Mo₅Ge₃ (I4/mcm, No. 140) by PBEsol → shear modulus 108 GPa, Young's modulus 281 GPa
Cu₃PO₄F₃ (R3, No. 146) by r2SCAN → shear modulus 15.6 GPa, Young's modulus 41.7 GPa, Poisson ratio 0.34, density 3.60 g/cm³, hydrostatic bulk modulus 42.0 GPa, universal anisotropy index 3.1
MnCu₄S₄ (I4̄2m, No. 121) by r2SCAN → shear modulus 33.2 GPa, Young's modulus 87.8 GPa, Poisson ratio 0.32, density 4.79 g/cm³, hydrostatic bulk modulus 81.9 GPa, universal anisotropy index 0.20
TaBaAsO₆ (P312, No. 149) by r2SCAN → shear modulus 44.7 GPa, Young's modulus 118 GPa, Poisson ratio 0.32, density 6.14 g/cm³, hydrostatic bulk modulus 97.1 GPa, universal anisotropy index 1.6
Ni5AlSe2 (I4/mmm) by r2SCAN+rVV10 → shear modulus 39.4 GPa, Young's modulus 96.7 GPa, Poisson ratio 0.23, density 6.90 g/cm³, hydrostatic bulk modulus 51.9 GPa, universal anisotropy index 2.2
AgLa₃SiS₇ (P6₃, No. 173) by r2SCAN → shear modulus 33.9 GPa, Young's modulus 87.0 GPa, Poisson ratio 0.28, density 4.65 g/cm³, hydrostatic bulk modulus 66.4 GPa, universal anisotropy index 0.02
ScRhAu2 (I4/mmm) by r2SCAN → shear modulus 65.6 GPa, Young's modulus 174 GPa, Poisson ratio 0.32, density 13.5 g/cm³, hydrostatic bulk modulus 164 GPa, universal anisotropy index 0.59
AlIn₄AgSe₈ (P4̄2m, No. 111) by r2SCAN+rVV10 → shear modulus 15.6 GPa, Young's modulus 40.5 GPa, Poisson ratio 0.30, density 5.26 g/cm³, hydrostatic bulk modulus 33.4 GPa, universal anisotropy index 0.90